Computed values

- FrScTe₂ (No. 194): r2SCAN+SOC unit-cell volume (8 atoms) 296.0 Å³
- Tm₂Ho₃Fe₂Cd₄ (No. 55): DFT (PBE) cell volume 505.1 Å³, number of formula units Z 2
- InGa₃N₄ (No. 186): PET-OMat-S (machine-learned potential) unit cell volume 204.0 Å³, number of atoms in the cell 16
- NaLi₃I₄ (No. 221): PET-OMAD-S (machine-learned potential) cell volume 221.5 Å³, number of formula units Z 1, volume per atom 27.68 Å³
- Ca2Sc2O5 (C2/m): r2SCAN meta-GGA cell volume V 240.3 Å³, number of atoms in the cell 18, volume per atom 13.35 Å³
- MnCr₂Se₄ (No. 2): r2SCAN meta-GGA (remark: doubtful) unit cell volume 142.3 Å³, number of atoms in the cell 7
- Hf₅C₄O (No. 166): DFT (PBEsol) conventional cell volume (hexagonal axes, 30 atoms) 365.0 Å³, volume per atom 12.17 Å³
- In3Bi3Se3S5 (P1): r2SCAN meta-GGA cell volume 395.7 Å³, number of atoms in the cell 14
- In3GaAs3P (Amm2): DFT (PBEsol) volume of the conventional unit cell (16 atoms) 417.2 Å³, volume per atom 26.08 Å³
- Pd₃Se (No. 63): r2SCAN meta-GGA cell volume 266.6 Å³, number of formula units Z 4
- Fe2IrZn (P4/mmm): SevenNet-0 (machine-learned potential) unit cell volume (Z = 1) 52.51 Å³, volume per atom 13.13 Å³
- GeNb3C3Sn (Pmm2): rVV10 unit cell volume 139.9 Å³, number of atoms in the cell 8, volume per atom 17.49 Å³
- In₂Al₂PAs₃ (No. 115): PBEsol+D4 cell volume V 194.1 Å³, number of atoms in the cell 8
- Ni₄PdSn (No. 2): DFT (PBEsol) cell volume 74.99 Å³, number of formula units Z 1, volume per atom 12.50 Å³
- Zn₂Co₂N (No. 123): HSE03 conventional cell volume (Z = 1) 57.99 Å³
- CuAl2-type iron digermanide: rSCAN unit cell volume 171.6 Å³, number of atoms in the cell 12, volume per atom 14.30 Å³
- NbFe₄Al₈ (No. 139): r2SCAN meta-GGA volume of the conventional unit cell (Z = 2) 358.3 Å³
- Au₅Ga₂Sn₂ (No. 2): optPBE-vdW unit cell volume 192.0 Å³, number of atoms in the cell 9, volume per atom 21.34 Å³
- B₄AlP₃As₂ (No. 44): MS0 volume of the unit cell (20 atoms) 281.4 Å³, volume per atom 14.07 Å³
- Mn₂Fe₂Co₃ (No. 8): MACE-MPA-0 (machine-learned potential) unit cell volume 159.8 Å³, number of atoms in the cell 14, volume per atom 11.42 Å³
- LaAgAuSi₂ (No. 22): r2SCAN meta-GGA unit cell volume (Z = 4) 392.1 Å³
- NbWRuC₃ (No. 8): PET-OMAD-S (machine-learned potential) cell volume V (12 atoms) 124.2 Å³
- In7Te10 (R32): r2SCAN+rVV10 unit-cell volume (hexagonal axes) 3705 Å³, number of atoms in the cell 102, volume per atom 36.32 Å³
- alpha-GeSe (Pnma): r2SCAN+rVV10 volume of the conventional unit cell 190.0 Å³, number of atoms in the cell 8